We ran HSE06+D3 on fcc Ca [Fm-3m] and found that its elastic tensor component C$_{33}$ is 24.3 GPa, its elastic tensor component C$_{44}$ is 18.1 GPa and its elastic tensor component C$_{66}$ is 18.1 GPa. In the lab, it shows a C44 of 14 GPa (single crystal).

We ran DFT-r2SCAN on the (211) surface of YCu7O12 [Im-3] (ending in O over YCu (out of YCu3), O, O and O, from the bulk band edges) and found that its surface EA is 5.58 eV.